Calculated properties

AuAlTe (C2/m); HSE06 + spin-orbit coupling; S (undoped, third-best conducting axis, 300 K) -44 μV/K; S (undoped, third-best conducting axis, 600 K) -83 μV/K; S (undoped, third-best conducting axis, 900 K) -117 μV/K
LaMg3Bi3 (R-3, #148); HSE06 + spin-orbit coupling; S (undoped, 300 K) 146 μV/K; S (undoped, 600 K) 101 μV/K; S (undoped, 900 K) 83 μV/K